Simulation summary

With r2SCAN with the coupling to phonons, we obtain for antifluorite diberyllium boride (spin-orbit: if heavy) a r2SCAN electronic specific heat coefficient γ, including any spin-orbit correction of 2.66 mJ/(mol K²). With r2SCAN+D4, we obtain for cobalt ditelluride (P-3m1, #164) a bulk modulus of 52 GPa. With r2SCAN, we obtain for Zn6Cu6Y (Immm, #71) a reflectance (λ = 450 nm) of 59 %, a reflectance (λ = 550 nm) of 72 %, a reflectance (λ = 633 nm) of 76 % and a reflectance (λ = 650 nm) of 76 %. With r2SCAN, we obtain for Sc2Si (Pnma, #62) a modulus of rigidity (G) of 50 GPa and a modulus of elasticity in tension of 125 GPa. Calculations on Ba3Hf2ZrO9 (P-3m1) (at 300 K) with r2SCAN yield a phononic part of the thermal conductivity for heat flow along the crystallographic a axis of 6.0 W/m·K, a κph ∥ b of 6.0 W/m·K and a lattice thermal conductivity along the c axis of 5.7 W/m·K. With r2SCAN, we obtain for Hf3ZrRh2 (P4/mmm) an orbital-resolved DOS at EF for Hf 5d (eV⁻¹ per Hf atom) of 0.69, an orbital-resolved DOS at EF for Zr 4d (eV⁻¹ per Zr atom) of 0.65 and an orbital-resolved DOS at EF for Rh 4d (eV⁻¹ per Rh atom) of 0.39. With AM05, we obtain for BiPt4Mn4Sb3 (P-43m, #215) (remark: doubtful: it includes the strain energy of another functional's geometry) a ΔEf of -0.23 eV per atom. Calculations on Au3Mg2 (Fdd2, #43) with r2SCAN yield an unscreened Drude plasma frequency ħω_p of 5.67 eV, a smallest principal value of unscreened ħω_p of 5.51 eV, a plasmonic FOM (−Re ε/Im ε) at 633 nm of 0.74, a solar absorptivity of the opaque material of 27 %, a daylight transmittance of a 10 nm film of 21 % and a spectral width of the indefinite-permittivity range of 0.00 eV.